[r2SCAN+rVV10] SrTm2O4 (space group No. 62): cell volume (28 atoms) = 387.0 Å³
[SOGGA] Hf3Ta2CrN6 (space group No. 156): cell volume (Z = 1) = 126.0 Å³
[WC] rock-salt KCl (space group Fm-3m): cell volume = 246.3 Å³, number of formula units Z = 4
[GFN1-xTB (tight binding)] GaAl5SbAs5 (space group No. 156): cell volume (Z = 1) = 271.5 Å³, volume per atom = 22.62 Å³
[DFT-HSE06] SrPbO3 (space group I4/mcm): cell volume = 291.7 Å³, number of formula units Z = 4
[DFT (LDA)] MgNi2P2 (space group I4/mmm): cell volume (Z = 2) = 128.0 Å³
[r2SCAN+SOC] ScZrPd6 (space group P4/mmm): cell volume = 126.5 Å³, number of atoms in the cell = 8
[PET-OMAD-S (machine-learned potential)] Ti2VC2N (space group C2/m): cell volume = 111.6 Å³, number of atoms in the cell = 12